DFT results

SnCaO3 (Pnma) was studied in r²SCAN, where its density equals 5.55 g/cm³, its energy above competing phases equals -23 meV/atom and its cohesive energy equals 5.25 eV/atom. In the lab, it shows a density of 5.572 g/cm³ (perovskite type, X-ray cell volume).
Al4In3P6As (R3m) was studied in PBEsol, where its volume equals 22.8 Å³/atom.
Within r²SCAN, ordered HgAs1.5P0.5 (P21) (temperature: 600, carriers: holes, doping: 19) is found to have a mobility of holes at 600 K by AMSET along the second-best axis of 24 cm²/(V s), a share of polar phonons in the pure crystal's scattering of holes at 600 K of 89 %, a rate at which polar phonons scatter holes in the pure crystal at 600 K of 94.1 per ps, a mobility with 10¹⁹ holes per cm³ at 600 K by AMSET of 24 cm²/(V s), a conductivity with 10¹⁹ holes per cm³ at 600 K by AMSET of 39 S/cm and a peak power factor with holes at 600 K by AMSET along the best axis of 33.9 μW/(cm K²).
YCN2F (Cmcm) was studied in r²SCAN, where its energy above hull equals 17 meV/atom, its cohesive energy equals 6.30 eV/atom and its density equals 4.17 g/cm³.
Within r2SCAN+rVV10, C10H12MnN2O6(010) surface (C2/c) (top layer 2 H (out of O2H2), then 2 O (out of O2H2) and 2 H, from the bulk band edges) is found to have a surface ionization energy of 5.28 eV.
Conduction electrons in Mo2ZrO8 (Pmn21) was studied in r2SCAN+SOC, where its Seebeck coefficient at 300 K (doping 1e+18 per cm³) equals -490 μV/K, its Seebeck coefficient at 300 K (doping 1e+19 per cm³) equals -294 μV/K, its Seebeck coefficient at 300 K (doping 1e+20 per cm³) equals -121 μV/K and its Seebeck coefficient at 300 K (doping 1e+21 per cm³) equals -29 μV/K.
Within r2SCAN+rVV10 with HSE06 band edges, an O-for-Se substitution in Ge4Se9 (Pca21) (site 4a: 0.15 0.3 0.09) (remark: further charges may be stable) is found to have a transition level above valence band (0/-2) of 2.21 eV and a transition level below conduction band (0/-2) of 0.07 eV.
Within r²SCAN, MgZr12Al3 (P4/mmm) is found to have an elastic constant (C11) of 146 GPa, an elastic constant (C12) of 72.5 GPa, an elastic constant (C13) of 72.2 GPa, an elastic constant (C33) of 145 GPa, an elastic constant (C44) of 70.8 GPa and an elastic constant (C66) of 71.3 GPa.
Within r2SCAN+rVV10, RaSeF (C2/m) is found to have a calculated least direct gap of 2.12 eV and a calculated band gap with spin-orbit coupling of 2.00 eV.
K2FeCr2O8·2H2O (P-1) was studied in r2SCAN+U shifted to the HSE06 gap, where its refractive index at 589 nm (nearly perpendicular to the bc plane) equals 1.60, its refractive index at 589 nm (at 26° from c) equals 1.96 and its refractive index at 589 nm (at 45° from b) equals 2.11.
Within r²SCAN, Pt3CaP (P4/nmm) is found to have a width of hyperbolic range of 0.00 eV and a mean interband ε2 from 800 to 2500 nm of 27.
Al12CoFe (Amm2) was studied in r²SCAN, where its root mean square Fermi speed equals 0.46 ×10⁶ m/s, its coupling weighted logarithmic mean phonon energy equals 18 meV, its coupling weighted root mean square phonon energy equals 27 meV, its lambda times mean square phonon energy equals 280 meV², its phonon energy below which half of lambda lies equals 23 meV and its highest phonon energy equals 58 meV.
AlVZr (P4mm) was studied in r²SCAN, where its states at the Fermi level per eV per atom of its element (Zr 4d) equals 0.73, its states at the Fermi level per eV per atom of its element (V 3d) equals 0.81 and its states at the Fermi level per eV per atom of its element (Al 3p) equals 0.13.
Within r²SCAN, Mn2PuS4 (Cmcm) is found to have an energy of formation of -1.39 eV/atom.
a ZrN(100) [Fm-3m]/ZrO2(100) [Pca21] junction was studied in r2SCAN+rVV10 (remark: this method failed a lab check: work of separation), where its work of separation equals 2.04 J/m².
Within r²SCAN, Ag14ZnSi (Amm2) is found to have a volume of 16.9 Å³/atom.
Sn in place of Ga at the interface of Pd(001) on GaAs(001) (1.56×10¹⁴ per cm²) was studied in HSE06 (remark: the reference site may not be converged; a lone dopant may differ; an idealized interface; the same calculation in r2SCAN failed its lab check on Si and Ge), where its segregation energy (from the interior of GaAs) equals -1.34 eV.
Ca2PdGe3 (P6/mmm) was studied in r²SCAN, where its bulk modulus equals 66 GPa.
Within PBEsol, CdZn3SeTe3 (Amm2) (remark: without LO-TO splitting) is found to have a top optical phonon of 196 cm-1.
PdCr(NH3)4O4 (I41/amd) was studied in r2SCAN+rVV10, where its bulk over shear modulus equals 3.78, its longitudinal sound speed equals 4.43 km/s, its transverse sound speed equals 1.96 km/s, its mean sound speed equals 2.21 km/s, its Debye temperature equals 316 K and its minimum lattice thermal conductivity equals 1.1 W/(m K).
Within r2SCAN+rVV10 with HSE06 band edges, a S-for-F substitution in C32H22F10N2O6 (P-1) (2i position, fractional coordinates 0.26, 0.74, 0.56) is found to have a unpaired electrons (charge +1) of 0.00, a unpaired electrons (charge 0) of 1 and a unpaired electrons (charge -1) of 0.00.
Within r²SCAN, VMoNi12In2 (I4/mmm) is found to have an energy of formation of -0.11 eV/atom.
Within r²SCAN, Ba2CaWO6 (R-3) is found to have a density of 6.66 g/cm³.
Within r2SCAN+rVV10, Na3Eu3GaSb4 (P63mc) is found to have a field gradient Vzz (Na) of -0.98 ×10²¹ V/m², a field gradient's asymmetry (Na) of 0.66, a quadrupole coupling size (Na) of 2.46 MHz, a highest NQR line (Na) of 1.32 MHz, a field gradient Vzz (Eu) of 4.31 ×10²¹ V/m² and a field gradient's asymmetry (Eu) of 0.76.